Computed values

| Formula | Space group | Theory | Remark | Result |
|---|---|---|---|---|
| LaCoC | P21/c | LDA | - | conventional cell volume 179.2 Å³; number of atoms in the cell 12; volume per atom 14.93 Å³ |
| RbMgAsCl₆ | P312, No. 149 | r2SCAN+SOC | - | unit-cell volume (9 atoms) 269.8 Å³ |
| rorisite (CaClF) | P4/nmm | r2SCAN | - | unit cell volume (Z = 2) 102.8 Å³ |
| TiW₇C (titanium tungsten carbide) | P4/mmm, No. 123 | r2SCAN | - | unit cell volume 134.4 Å³; number of formula units Z 1 |
| Cs₄PbCl₆ (cesium lead chloride) | R3̄c, No. 167 | PBE | - | unit cell volume (hexagonal axes, 66 atoms) 2646 Å³; volume per atom 40.10 Å³ |
| HfIrSi (hafnium iridium silicide) | P6̄2m, No. 189 | PBEsol | - | volume of the conventional unit cell 138.9 Å³; number of formula units Z 3 |
| Ti-Ta-Co-Ni compound TiTaCo₄Ni₂ | Pmm2, No. 25 | PET-OMat-S (machine-learned potential) | - | unit-cell volume 94.50 Å³; number of atoms in the cell 8 |
| KInS₂ (potassium indium sulfide) | R3̄m, No. 166 | r2SCAN | - | volume of the conventional unit cell (hexagonal axes) 287.8 Å³; number of atoms in the cell 12; volume per atom 23.98 Å³ |
| Ba-Sr-Au compound Ba₇SrAu₃ | P3m1, No. 156 | r2SCAN+rVV10 | - | volume of the conventional unit cell 557.8 Å³; number of formula units Z 1 |
| Nb₃Co₃N (niobium cobalt nitride) | Fd3̄m, No. 227 | r2SCAN | - | volume of the unit cell 1440 Å³; number of formula units Z 16 |
| Ba₂ScAsS₃O₃ | Fmm2, No. 42 | r2SCAN | - | volume of the unit cell 778.2 Å³; number of formula units Z 4 |
| AuGaSe₂ (gold gallium selenide) | P4₂/m, No. 84 | LDA | doubtful: it relaxed to a cell whose proportions differ from the given one's by over 8% | volume of the conventional unit cell 214.3 Å³; number of atoms in the cell 8 |